Simulation summary

Task: estimate the HSE06 result for trigonal Hf1 Mn2 O9 Sr3 in #164.
Answer: cell volume (Z = 1) 176.1 Å³ and volume per atom 11.74 Å³

Q: What does r2SCAN give for tetragonal Hf1 Ir4 Ni2 Ti1 in #139?
A: The unit cell volume is 223.7 Å³ and the number of formula units Z is 2.

Task: estimate the r2SCAN result for Fe5Co3PdNi in P4mm (remark: doubtful: it relaxed to a cell whose proportions differ from the given one's by over 8%).
Answer: unit cell volume 119.5 Å³ and number of formula units Z 1

Q: What does r2SCAN give for monoclinic Ag6 Au1 Cd2 Zn3 in #12?
A: The cell volume V is 408.1 Å³ and the number of formula units Z is 2.

Q: What does r2SCAN give for rhombohedral In4 S5 in #166?
A: The cell volume V (hexagonal axes) is 615.3 Å³ and the number of atoms in the cell is 27.

Q: What does r2SCAN+D3(BJ) give for rhombohedral As4 Ga3 In2 Sb1 in #160?
A: The unit-cell volume (hexagonal axes, 30 atoms) is 776.6 Å³.

Task: estimate the HSE06 result for rhombohedral Se2 Tb1 Tl1 in #166.
Answer: unit cell volume (hexagonal axes, 12 atoms) 355.2 Å³

Task: estimate the r2SCAN result for tetragonal strontium niobium oxynitride in #132.
Answer: volume of the conventional unit cell (20 atoms) 263.0 Å³

Task: estimate the r2SCAN result for Zr2Ru5SiB2 in P4/mbm.
Answer: unit cell volume (Z = 2) 261.0 Å³

Q: What does MS2 give for hexagonal As1 Ba1 Li1 in #187?
A: The volume of the unit cell is 80.87 Å³ and the number of atoms in the cell is 3.

Task: estimate the PBEsol result for monoclinic Mg6 S1 Se2 Te3 in #6.
Answer: unit cell volume 345.4 Å³ and number of atoms in the cell 12

Task: estimate the PBEsol result for orthorhombic Cd2 S1 Se1 in #25.
Answer: volume of the unit cell (12 atoms) 316.3 Å³

Task: estimate the PET-OMat-S (machine-learned potential) result for tetragonal Ge2 Pd2 Sr1 in #139.
Answer: volume of the conventional unit cell 205.4 Å³, number of formula units Z 2 and volume per atom 20.54 Å³

Task: estimate the HSE06 result for tetragonal La1 Ru2 Sb2 in #139.
Answer: unit cell volume (10 atoms) 216.1 Å³

Task: estimate the PBE result for orthorhombic lead zirconate in #62.
Answer: conventional cell volume 286.4 Å³ and number of formula units Z 4

Q: What does PET-OMAD-S (machine-learned potential) give for Ga2Al2N3As in Pm?
A: The unit cell volume (Z = 1) is 106.8 Å³.

Q: What does vdW-DF3-opt1 give for tetragonal Ge1 S4 Sb2 in #119?
A: The cell volume is 319.6 Å³ and the number of atoms in the cell is 14.

Task: estimate the r2SCAN result for NaLa2C3O9F in P-6m2.
Answer: unit cell volume 194.9 Å³ and number of formula units Z 1

Q: What does PBEsol give for trigonal Au3 Cu1 Pd2 Sn6 in #164?
A: The cell volume V (12 atoms) is 248.5 Å³.

Task: estimate the r2SCAN result for Pb4ZnS3Se2 in I4mm.
Answer: volume of the conventional unit cell 527.1 Å³, number of atoms in the cell 20 and volume per atom 26.35 Å³

Q: What does SevenNet-0 (machine-learned potential) give for hexagonal Cu1 Si1 Zr1 in #194?
A: The unit cell volume (6 atoms) is 96.59 Å³.

Q: What does r2SCAN give for Ba3GaN3 in P63/m?
A: The unit cell volume is 320.5 Å³, the number of formula units Z is 2 and the volume per atom is 22.89 Å³.

Task: estimate the vdW-DF result for cubic Al1 Ir1 Os1 Ti1 in #216.
Answer: cell volume 235.9 Å³ and number of atoms in the cell 16

Q: What does PBE give for cubic Eu1 Hf1 O6 Pb1 Ti1 in #216?
A: The unit cell volume is 529.0 Å³ and the number of atoms in the cell is 40.

Task: estimate the r2SCAN result for AgCd3 in Fm-3m.
Answer: cell volume (16 atoms) 317.0 Å³

Task: estimate the r2SCAN+rVV10 result for tetragonal Ir1 K1 P1 in #129.
Answer: unit cell volume (6 atoms) 160.2 Å³

Task: estimate the PW91 result for cubic F1 H3 Na4 in #221.
Answer: cell volume V 109.0 Å³ and number of formula units Z 1

Q: What does r2SCAN give for tetragonal Al1 Ga3 Ti2 in #119?
A: The unit cell volume is 369.8 Å³ and the number of formula units Z is 4.

Task: estimate the r2SCAN result for triclinic Au1 Ga1 Zn6 in #2.
Answer: cell volume V (Z = 1) 126.6 Å³

Task: estimate the PBEsol result for orthorhombic I in Cmce.
Answer: volume of the conventional unit cell 317.9 Å³ and number of atoms in the cell 8

Task: estimate the PBE result for orthorhombic Hf1 O8 Ti3 in #71.
Answer: volume of the unit cell 267.8 Å³ and number of atoms in the cell 24

Task: estimate the r2SCAN+rVV10 result for trigonal Sc1 Te4 Zr3 in #164.
Answer: unit cell volume (Z = 1) 192.6 Å³